- Mn2Hf3S8 (space group No. 12): hybrid DFT (HSE06) (remark: other calculations of this phase find no net moment) magnetic moment 10.00 μB per formula unit